{"compound": "MgVRh", "space_group": "P4/nmm, no. 129", "method": "r2SCAN", "elastic stiffness C11 [GPa]": 262, "elastic stiffness C12 [GPa]": 56.9, "elastic stiffness C13 [GPa]": 73.0, "elastic stiffness C33 [GPa]": 85.0, "elastic stiffness C44 [GPa]": 75.2, "elastic stiffness C66 [GPa]": 65.5}
{"compound": "ScInSe3", "space_group": "P21/m, no. 11", "method": "r2SCAN", "lowest q = 0 optical phonon frequency ν_opt (minus sign if imaginary) [cm^-1]": 26.61, "relative permittivity ε_r (electronic contribution, averaged over directions)": 6.630, "direction-averaged n(0)": 2.575}
{"compound": "Cu2HgSiTeS3", "space_group": "Cm", "system": "La on Hg's site", "method": "HSE06", "transition level ε(+1/0) measured from the VBM [eV]": 1.20, "transition level ε(+1/0) measured down from the CBM [eV]": 0.01}
{"compound": "ZnS", "system": "Cl migration by the vacancy mechanism, zinc-blende, on S's site, paired with a vacancy of S, charge +3", "method": "CCSD(T) embedded in RPA+", "remark": "The guest and the vacancy have formal charges of one sign, so they may repel, and be kept together only by the definition; this method missed its lab check", "migration energy barrier for 3D percolation [eV]": 1.53}
{"compound": "LaYRhGe", "space_group": "Amm2, no. 38", "method": "r2SCAN", "atomic volume [A^3/atom]": 24.0}
{"compound": "CsK2LaCl6", "space_group": "R3, no. 146", "method": "r²SCAN+rVV10", "average atomic basin volume of cesium from Bader analysis [Å^3]": 39.5, "average atomic basin volume of potassium from Bader analysis [Å^3]": 21.5, "average atomic basin volume of lanthanum from Bader analysis [Å^3]": 21.3, "average atomic basin volume of chlorine from Bader analysis [Å^3]": 38.4}
{"compound": "GaGeS", "space_group": "R-3m", "system": "at 600 K", "method": "r²SCAN+rVV10", "phonon frequency at 50% of cumulative κ_lat (grain size 100 nm) [cm^-1]": 76, "phonon frequency at 90% of cumulative κ_lat (grain size 100 nm) [cm^-1]": 133}
{"compound": "LiMg3Zn", "space_group": "Cmcm, no. 63", "method": "r2SCAN", "real dielectric function ε_1(633 nm)": -27, "imaginary permittivity ε″ at 633 nm": 35}
{"compound": "Ta3NbRu3Co", "space_group": "Amm2", "method": "r2SCAN", "formation energy per atom [eV/atom]": -0.25}
{"compound": "Al2O3 (100) (β-gallia type)–Sn (100) interface", "expt.": "Sn on Al2O3: work of adhesion 0.204 J/m² (liquid metal, at metal's melting point)", "method": "r²SCAN+rVV10", "remark": "this method failed a lab check: a work of adhesion's change between two substrates", "W_sep [J/m^2]": 0.35, "work of adhesion (capped at twice the metal surface energy) [J/m^2]": 0.35}
{"compound": "Tl2HfZrS4Cl2", "space_group": "Pm, no. 6", "method": "PBEsol", "remark": "doubtful", "static dielectric constant κ": 25.5}
{"compound": "Ag2InGaO4", "space_group": "P-3m1, no. 164", "system": "In_Ag defect", "method": "r²SCAN with HSE06 band edges", "remark": "further charges may be stable", "number of unpaired electrons in the +2 charge state": 0.00, "number of unpaired electrons in the +1 charge state": 1, "number of unpaired electrons in the 0 charge state": 0.00}
{"compound": "La2CuGe3", "space_group": "Fmmm, no. 69", "method": "r2SCAN", "elastic stiffness C44 [GPa]": 60.2, "elastic stiffness C55 [GPa]": 63.5, "elastic stiffness C66 [GPa]": 59.6}
{"compound": "Ca2VO4Cl", "space_group": "Pbcm, no. 57", "system": "at 300 K", "method": "r2SCAN", "phonon thermal conductivity [W/mK]": 2.1, "isotopically pure κ_ph [W/mK]": 2.1, "lattice thermal conductivity including grain-boundary scattering (100 nm grains) [W/mK]": 1.9, "phonon thermal diffusivity [mm²/s]": 0.98, "C_V [MJ/(m³ K)]": 2.12, "C_v-weighted anharmonic phonon linewidth as % of frequency": 3.2}
{"compound": "Ni3PtSi2", "space_group": "P4mm, no. 99", "method": "r2SCAN", "elastic stiffness C11 [GPa]": 269, "elastic stiffness C12 [GPa]": 191, "elastic stiffness C13 [GPa]": 164, "elastic stiffness C33 [GPa]": 392, "elastic stiffness C44 [GPa]": 62.2, "elastic stiffness C66 [GPa]": 107}
{"compound": "Zr4CrZn3", "space_group": "P4/mmm, no. 123", "method": "r2SCAN", "bare plasma frequency ω_pl [eV]": 2.67, "Fermi-surface rms average of v_F [×10⁵ m/s]": 3.05, "product of resistivity and mean free path [×10⁻¹⁶ Ω m²]": 22.7, "smallest principal plasma frequency [eV]": 1.63, "maximum Drude plasma frequency [eV]": 3.06, "resistivity–mean free path product along the best axis [×10⁻¹⁶ Ω m²]": 17.4}
{"compound": "SnGe12Si3", "space_group": "P3m1", "system": "+3% biaxial strain in the (0001) plane, other dimensions held", "method": "r2SCAN", "lowest q = 0 optical phonon frequency ν_opt (minus sign if imaginary) [cm^-1]": 33.91}
{"compound": "LaCu7O12", "space_group": "Im-3, no. 204", "method": "r2SCAN", "gravimetric heat capacity (T = 300 K) [J/(g K)]": 0.499}
{"compound": "In (101) on top of TlInS2 (0001)", "method": "r²SCAN+rVV10", "remark": "this method failed a lab check: work of separation", "W_sep [J/m^2]": 0.30}
{"compound": "hexagonal La2O3", "space_group": "P-3m1", "expt.": "band gap 5.4 eV", "method": "G0W0 with spin-orbit coupling", "calculated band gap [eV]": 5.73}
{"compound": "MnNi12Ge3", "space_group": "P4/mmm, no. 123", "method": "r2SCAN", "EFG V_zz (Mn) [×10²¹ V/m²]": 0.42, "η_Q(Mn)": 0.00, "Mn NQCC (absolute value) [MHz]": 3.31, "frequency of the uppermost Mn NQR line [MHz]": 0.994}
{"compound": "Hg2(S3)(SO4)", "space_group": "P-1, no. 2", "method": "r²SCAN+rVV10", "formation energy per atom [eV/atom]": -0.71}
{"compound": "Zn2TeSe", "space_group": "R3m", "system": "Te on Se's site, in the growth that favours it most", "method": "r²SCAN+rVV10 with HSE06 band edges", "remark": "Its formation energy is below zero at every Fermi level, so either the crystal takes up this defect in bulk, or a competing phase that would limit it isn't listed", "formation energy at the VBM for charge state 0 [eV]": -0.18}
{"compound": "Sn3S5Se", "space_group": "P31m, no. 157", "system": "+1.5% biaxial strain in the (0001) plane, other dimensions held", "method": "PET-OMAD-S+D3(BJ) (machine-learned potential)", "lowest q = 0 optical phonon frequency ν_opt (minus sign if imaginary) [cm^-1]": 64.93}
{"compound": "Zn2In2Bi", "space_group": "P4/mbm, no. 127", "method": "r2SCAN", "absorptive part of the interband relative permittivity at 3 eV": 8.8, "absorptive part of the interband relative permittivity at 5 eV": 2.0}
{"compound": "hcp Y", "space_group": "P63/mmc", "method": "r2SCAN", "wavelength of the reflectance dip [nm]": 680, "dip reflectivity R_dip [%]": 48}
{"compound": "Ag2CdGeTe4", "space_group": "I-4, no. 82", "method": "HSE06", "HSE06 Fermi surface complexity factor for electrons": 0.8, "m_e* (HSE06, lightest direction) [m0]": 0.09, "largest principal electron effective mass (HSE06) [m0]": 0.09, "minimum vertical separation between the two lowest conduction bands near the CBM (HSE06) [eV]": 1.48, "assured n-type complexity factor calculated with the HSE06 hybrid functional": 0.8, "assured electron density-of-states effective mass (HSE06) [m0]": 0.08}
{"compound": "SrTiTeO5", "space_group": "P-1, no. 2", "method": "r2SCAN", "formation energy per atom [eV/atom]": -2.53}
{"compound": "(11-20) Co2NiCu surface", "space_group": "P3m1, no. 156", "system": "6.2 Å film", "method": "HSE06", "magnetic moment [μB/atom]": 1.23}
{"compound": "Y2PtCu3Al4", "space_group": "P-4m2, no. 115", "method": "r2SCAN", "Fermi-level density of states g(E_F) in the presence of SOC [per eV per atom]": 0.43, "cohesive energy with SOC [eV/atom]": 4.57}
{"compound": "TlZnSnCl5", "space_group": "C2/c", "method": "r²SCAN+rVV10", "average atomic basin volume of thallium from Bader analysis [Å^3]": 32.9, "average atomic basin volume of zinc from Bader analysis [Å^3]": 12.7, "average atomic basin volume of tin from Bader analysis [Å^3]": 22.5, "average atomic basin volume of chlorine from Bader analysis [Å^3]": 33.1}
{"compound": "K3Cu3Ta2Se8", "space_group": "C2/c, no. 15", "method": "r²SCAN+rVV10", "calculated band gap [eV]": 2.05}